First-principles data

Crystal  Symmetry  Method  Remark  Result
Ca3Co16VO32  P1  r2SCAN+U  -  magnetic moment per formula unit 0.00 μB
BaCrPdAs2  I-4m2  r²SCAN  -  net magnetic moment 0.00 μB per formula unit
Cs₂KPuO₅  Immm, #71  r2SCAN+U  -  net magnetisation per formula unit 0.00 μB
TlAgCd₂Se₄  Cm, #8  r²SCAN  -  net magnetic moment 0.00 μB per formula unit
V₃W₄Mo₄  I4/mmm, #139  r²SCAN  -  net magnetic moment 0.00 μB per formula unit
RbB₅C  P4/nmm, #129  r²SCAN  -  net magnetic moment 0.00 μB per formula unit
CeHI₂  P6₃/mmc, #194  SCAN+rVV10  another spin order may be lower  net magnetisation per formula unit 1.0 μB
Tm4Nb2O11  Cm  PBE  4f moments left out  net magnetic moment 0.00 μB per formula unit
Co₂RhS₄  Imma, #74  r²SCAN  -  net moment per formula unit 0.00 μB
Ni₂PtAl₃  P3̄m1, #164  r²SCAN  -  magnetic moment 0.00 μB per formula unit
La3BiN  Pm-3m  r²SCAN  -  net moment 0.00 μB/formula unit
GdNi3  R-3m  r²SCAN  -  magnetic moment per formula unit 6.54 μB